Calculated properties

| crystal | space group | method | result |
|---|---|---|---|
| Cs2Ni3S4 | No. 69 | r2SCAN meta-GGA | volume of the unit cell 883.8 Å³; number of formula units Z 4 |
| MgCd7Ga | Fmm2 | HSE06 hybrid DFT | conventional cell volume (36 atoms) 781.5 Å³ |
| ThTeF2 | No. 59 | HSE06 hybrid DFT | volume of the conventional unit cell 154.8 Å³; number of formula units Z 2 |
| Ti3Ga | I4/mmm | r2SCAN meta-GGA | unit-cell volume (8 atoms) 129.8 Å³ |
| Ca3PbSe4 | Pmmm | DFT (PBEsol) | volume of the conventional unit cell 210.1 Å³; number of atoms in the cell 8 |
| MgPtPdAl | F-43m | r²SCAN+SOC | conventional cell volume (Z = 4) 236.3 Å³ |
| Ti2Cu5In | No. 123 | r2SCAN meta-GGA | volume of the conventional unit cell 113.2 Å³; number of formula units Z 1 |
| Ba2TiTaO6 | No. 225 | r²SCAN+rVV10 | unit cell volume (40 atoms) 528.8 Å³ |
| stishovite (silicon(IV) oxide) | No. 136 | DFT-LDA | cell volume (Z = 2) 46.05 Å³; volume per atom 7.675 Å³ |
| red bronze KMo3O9 | - | vdW-DF2 | cell volume V (52 atoms) 758.7 Å³ |
| TaCo | P63/mmc | r²SCAN+rVV10 | cell volume V 164.7 Å³; number of atoms in the cell 12 |
| MoGaAl | P1 | r2SCAN meta-GGA | unit-cell volume 90.78 Å³; number of atoms in the cell 6 |